Computed values

TiN (100)/AlB2-type YSi2 (11-20) interface, fit 2; r2SCAN+rVV10; work of interfacial separation: 1.01 J m-2; minimum atom–atom distance between film and substrate: 2.55 Å; ΔΦ (TiN relative to YSi2): -1.03 eV
ordered TiGe0.5Si1.5 (P4/nmm); AM05; computed energy gap: 0.00 eV